Simulation summary

Task: estimate the r²SCAN result for MgGe2O5 [Pbam].
Answer: cell volume 321.9 Å³, number of formula units Z 4 and volume per atom 10.06 Å³

Q: What does SCAN+rVV10 give for SnCdAuCuTe4 [I-4, #82]?
A: The cell volume (Z = 2) is 489.7 Å³ and the volume per atom is 30.60 Å³.

Q: What does PBEsol give for Sn2Si6C7Ge [P3m1, #156]?
A: The cell volume is 202.9 Å³ and the number of atoms in the cell is 16.

Task: estimate the r²SCAN result for AgPdPt2Mg4 [R-3m, #166].
Answer: cell volume (hexagonal axes, 24 atoms) 385.7 Å³

Task: estimate the revPBE result for ideal beta-cristobalite GeO2.
Answer: cell volume 530.2 Å³, number of formula units Z 8 and volume per atom 22.09 Å³

Q: What does PET-OMat-S (machine-learned potential) give for rock-salt MgSe [Fm-3m]?
A: The cell volume is 167.0 Å³ and the number of atoms in the cell is 8.

Q: What does r²SCAN give for Ni21Ca2B6 [Fm-3m, #225]?
A: The cell volume is 1177 Å³, the number of atoms in the cell is 116 and the volume per atom is 10.15 Å³.

Task: estimate the r²SCAN result for ZnPt2Mg3Si2 [P3m1, #156].
Answer: cell volume (8 atoms) 130.5 Å³ and volume per atom 16.31 Å³

Q: What does PBEsol give for AgAl [P-6m2]?
A: The cell volume (Z = 1) is 32.36 Å³ and the volume per atom is 16.18 Å³.

Q: What does OFR2 give for MgSc2SiSe6 [R-3]?
A: The cell volume (hexagonal axes) is 666.3 Å³ and the number of atoms in the cell is 30.

Q: What does optPBE-vdW give for ordered GaSb0.25As0.75 [Cm, #8]?
A: The cell volume is 409.9 Å³, the number of atoms in the cell is 16 and the volume per atom is 25.62 Å³.

Q: What does r2SCAN+rVV10 give for Sn2NbScF6 [Amm2, #38]?
A: The cell volume is 315.0 Å³, the number of formula units Z is 2 and the volume per atom is 15.75 Å³.

Q: What does PBEsol give for ordered Mg0.875Zn0.125 [P-6m2, #187]?
A: The cell volume is 168.8 Å³, the number of atoms in the cell is 8 and the volume per atom is 21.10 Å³.

Task: estimate the PBEsol result for Y2PdAg [Fm-3m].
Answer: cell volume (16 atoms) 349.0 Å³

Task: estimate the r2SCAN+U+rVV10 result for VCuO4 [Imma, #74].
Answer: cell volume (Z = 4) 255.1 Å³ and volume per atom 10.63 Å³

Task: estimate the r2SCAN+U result for Co3La2BaO9 [Cm, #8].
Answer: cell volume 705.0 Å³ and number of atoms in the cell 60

Task: estimate the LDA result for Ag3V [Pm-3m, #221].
Answer: cell volume (4 atoms) 63.66 Å³

Task: estimate the PET-MAD-S 1.6 (machine-learned potential) result for InCuAgSc [F-43m, #216].
Answer: cell volume (Z = 4) 283.6 Å³

Task: estimate the r²SCAN result for Al2GaAs3 [Immm, #71].
Answer: cell volume 222.2 Å³, number of formula units Z 2 and volume per atom 18.52 Å³

Q: What does PBEsol give for TiHfMg4Se8 [P2221, #17]?
A: The cell volume is 666.4 Å³ and the number of formula units Z is 2.

Task: estimate the rVV10 result for ZrHf4S4Se6 [Cm, #8].
Answer: cell volume 741.1 Å³ and number of formula units Z 2

Q: What does PET-MAD-S 1.6 (machine-learned potential) give for ThSrI6 [R-3, #148]?
A: The cell volume (hexagonal axes) is 1144 Å³ and the number of atoms in the cell is 24.

Task: estimate the rMS-RPBEl result for Mg2BaSeS2 [Immm, #71].
Answer: cell volume (Z = 2) 298.9 Å³

Q: What does rev-vdW-DF2 give for Al3Fe2Ca [P4/mmm, #123]?
A: The cell volume is 90.48 Å³ and the number of formula units Z is 1.